CdPb2SnS4 (C2/m)
functional: DFT-PBEsol
minimum optical phonon frequency ω_min at the Γ point (imaginary modes negative): 51.74 cm^-1

Ba3MnSb2O6 (P-3m1, No. 164)
functional: r2SCAN+U
remark: without LO-TO splitting
highest phonon wavenumber at q = 0 (without LO–TO splitting): 612 cm^-1